Simulation summary

With r²SCAN, we obtain for MgInCr4Se8 (space group F-43m) (at 600 K) a percentage ratio of third-order to harmonic forces under classical thermal sampling of 27, a percentage contribution of four-phonon processes to the scattering of heat-carrying phonons of 8 and a percentage of κ_lat carried by phonon coherences of 7.